Calculated properties

Calculations on MgAlGaGeN4 in #46 with DFT-LDA yield a cell volume (Z = 4) of 356.2 Å³. Calculations on A15 Nb3Pb with r2SCAN+D4 yield a cell volume V (8 atoms) of 152.5 Å³ and a volume per atom of 19.06 Å³. Calculations on MoWSSe3 in #156 with GFN1-xTB (tight binding) (remark: doubtful: it relaxed to a cell whose proportions differ from the given one's by over 8%) yield a unit cell volume of 112.4 Å³ and a number of formula units Z of 1. With GGA-PBE, we obtain for RbYTe2 in #194 a unit cell volume of 305.0 Å³ and a number of formula units Z of 2. With SevenNet-0 (machine-learned potential), we obtain for Ga3PSb2 in #119 a unit cell volume of 317.1 Å³ and a number of formula units Z of 2. With PET-OMat-S+D3(BJ) (machine-learned potential), we obtain for GaAl2PAs2 in Imm2 a unit cell volume (Z = 2) of 262.8 Å³. With r2SCAN meta-GGA, we obtain for tetragonal Mn2B in #140 a volume of the unit cell (12 atoms) of 109.9 Å³. Calculations on Mg4As2Se in #187 with r2SCAN meta-GGA yield a unit cell volume of 189.9 Å³ and a number of formula units Z of 1. Calculations on Nb2MoAu2 in #139 with LAK yield a volume of the unit cell of 181.3 Å³ and a number of atoms in the cell of 10. With B3LYP, we obtain for NaGaGeSeS3 in #1 a volume of the conventional unit cell of 187.5 Å³ and a number of atoms in the cell of 7. With r2SCAN meta-GGA, we obtain for ThOs2Ge2 in #139 a cell volume V (Z = 2) of 183.9 Å³. Calculations on Ag2ZnSiTe4 in #82 with HSE06+D3 yield a volume of the conventional unit cell of 455.2 Å³, a number of atoms in the cell of 16 and a volume per atom of 28.45 Å³. With r2SCAN meta-GGA, we obtain for Sn3ZnS4 in #166 a cell volume (hexagonal axes) of 536.3 Å³ and a number of atoms in the cell of 24. Calculations on C5H5ClCuN3O2 in #14 with r2SCAN+rVV10 yield a cell volume of 722.8 Å³ and a number of formula units Z of 4. Calculations on Ca3NiAl3Ge2 in #189 with r2SCAN meta-GGA yield a conventional cell volume of 178.6 Å³ and a number of formula units Z of 1. Calculations on TaNbAs2P2 in P-1 with r2SCAN meta-GGA yield a unit cell volume of 205.8 Å³ and a number of formula units Z of 2. Calculations on ZrS2 in #166 with optB88-vdW yield a unit cell volume (hexagonal axes) of 207.5 Å³, a number of formula units Z of 3 and a volume per atom of 23.06 Å³. With PBE+D3(BJ), we obtain for zinc-blende GaSb a unit-cell volume (8 atoms) of 232.8 Å³. Calculations on In2Ga2AlSb5 in I-4m2 with HSE06 hybrid DFT yield a cell volume V of 627.4 Å³ and a number of formula units Z of 2. Calculations on alpha-Zn2SiO4 with GGA-PBE yield a volume of the unit cell (hexagonal axes, Z = 18) of 1627 Å³ and a volume per atom of 12.91 Å³. With GGA-PBEsol, we obtain for face-centered cubic Au a unit cell volume of 68.07 Å³ and a number of atoms in the cell of 4. Calculations on ZrSn2O4 in P21/c with r2SCAN+rVV10 yield a cell volume V of 233.0 Å³, a number of formula units Z of 2 and a volume per atom of 16.64 Å³. Calculations on RbTb2CuS4 in #63 with r2SCAN meta-GGA yield a volume of the conventional unit cell of 753.9 Å³ and a number of atoms in the cell of 32. Calculations on Zn6S3Se2Te in #160 with r2SCAN meta-GGA yield a unit cell volume (hexagonal axes, Z = 3) of 794.1 Å³. With r2SCAN meta-GGA, we obtain for HfTiCN in #160 a volume of the conventional unit cell (hexagonal axes, Z = 3) of 131.6 Å³. With r2SCAN meta-GGA, we obtain for defect chalcopyrite CdGa2Te4 a unit-cell volume of 459.5 Å³, a number of formula units Z of 2 and a volume per atom of 32.82 Å³. With GGA-PBEsol, we obtain for CaPtP in #109 a unit cell volume of 229.7 Å³ and a number of atoms in the cell of 12. With r2SCAN meta-GGA, we obtain for Sr3Mg2CdZn3Sb6 in #8 a unit-cell volume of 1729 Å³, a number of atoms in the cell of 60 and a volume per atom of 28.81 Å³. Calculations on AgF in Pm-3m with GGA-PBE yield a unit-cell volume of 27.94 Å³ and a number of formula units Z of 1. Calculations on CuAgZnSiSe4 in I-4 with r2SCAN-L yield a unit cell volume (Z = 2) of 366.5 Å³. With GGA-PBEsol, we obtain for TiZrTaV in #25 a unit cell volume of 68.62 Å³ and a number of atoms in the cell of 4. With r2SCAN+D3, we obtain for C15 HfZn2 in Fd-3m a volume of the unit cell of 379.9 Å³ and a number of atoms in the cell of 24.